Calculated properties

compound  space group  functional  result
BaMg2Te3  Immm  DFT-HSE06  volume of the unit cell 397.0 Å³; number of atoms in the cell 12; volume per atom 33.08 Å³
RuRhTe4  P21/c, #14  MACE-MPA-0 (machine-learned potential)  unit cell volume 272.1 Å³; number of atoms in the cell 12
V2CoIrSi2  P-4m2, #115  DFT-PBEsol  unit cell volume (12 atoms) 170.5 Å³; volume per atom 14.21 Å³
Ge3O5  P21/c  r²SCAN+rVV10  conventional cell volume (Z = 4) 343.4 Å³; volume per atom 10.73 Å³